- trigonal Sn2SrSi2 [P-3m1, No. 164]: PBE cell volume V (Z = 1) 136.6 Å³, volume per atom 27.32 Å³
- monoclinic RnF3 [P21/c, No. 14]: PET-MAD-S 1.6+D3(BJ) (machine-learned potential) cell volume V 296.8 Å³, number of atoms in the cell 16
- InGa3NP2As [Pmm2]: HSE03 cell volume V (Z = 1) 156.8 Å³
- Ag2W2O7 [P-1]: r2SCAN+rVV10 cell volume V 293.0 Å³, number of atoms in the cell 22
- orthorhombic H2I3 [Fdd2, No. 43]: r2SCAN+rVV10 cell volume V (Z = 8) 1229 Å³
- NiAs-type CuSn [P63/mmc]: PBEsol cell volume V 73.08 Å³, number of formula units Z 2
- tetragonal BiHfZn [P4/nmm, No. 129]: r2SCAN+SOC cell volume V (Z = 2) 133.8 Å³
- zinc-blende MgSe [F-43m]: rev-vdW-DF2 cell volume V (8 atoms) 217.9 Å³, volume per atom 27.23 Å³
- Mg2NbAu3 [P4/mmm]: HSE06 cell volume V (Z = 1) 104.7 Å³
- orthorhombic Ti3WSi4 [Pmm2, No. 25]: PBEsol cell volume V 115.9 Å³, number of atoms in the cell 8
- monoclinic AlB6N4P3 [Cm, No. 8]: AM05 cell volume V (28 atoms) 241.4 Å³
- hexagonal Ta5Si3C [P63/mcm, No. 193]: r2SCAN cell volume V (18 atoms) 260.1 Å³